First-principles data

When CoAlNO [Pmc21, #26] is calculated with r2SCAN meta-GGA (remark: not the ground state), the volume of the unit cell (8 atoms) is 87.55 Å³.